Simulation summary

When RuMn7O16 (space group Cmmm) is calculated with r2SCAN+U, the enthalpy of formation is -1.76 eV atom⁻¹.